DFT results

crystal & space group & case & observed & method & remark & electronic specific-heat coefficient γ [mJ/(mol K²)] \\
\hline
GdCo$_{2}$Ge$_{2}$ & I4/mmm & - & - & PBEsol+DMFT & not the ground state & 9.520 \\
CuNiSb & P4/nmm & - & - & PBEsol+DMFT & - & 4.422 \\
RhCo$_{3}$Ni$_{2}$Ga$_{6}$ & I4/mmm & (110)-plane biaxial strain: +3%, cell clamped out of plane & - & PBEsol+DMFT & - & 35.06 \\
Zr$_{6}$Cr$_{3}$NiIr$_{2}$ & Cmmm & - & - & PBEsol+DMFT & - & 52.72 \\
LiFePb$_{2}$O$_{6}$ & R3 & - & - & PBEsol+DMFT & - & 63.67 \\
NiPt & P2/m & +1% uniaxial deformation along [001] & unstrained Pt0.5Ni0.5 (alloy, disordered fcc, Fm-3m): Sommerfeld coefficient 12.81 mJ/(mol K²) (polycrystal, disordered, low-temperature specific heat) & PBEsol+DMFT & - & 16.136 \\
ZrNbSiC & P6$_{3}$mc & - & - & PBEsol+DMFT & - & 5.212 \\
NiVO$_{4}$ & C2/m & +3% uniaxial deformation along [010] & - & PBEsol+DMFT & - & 17.142 \\
Y4MnFeZn2C2 & I4/mmm & - & - & PBEsol+DMFT & - & 19.60 \\
TiCo$_{2}$P$_{2}$ & I4/mmm & - & - & PBEsol+DMFT & - & 17.455 \\
VO & - & (11-20) film, slab thickness of about 9 Å & - & PBEsol+DMFT & - & 8.664 \\
RhAg$_{4}$ & I4/m & - & - & PBEsol+DMFT & - & 6.415 \\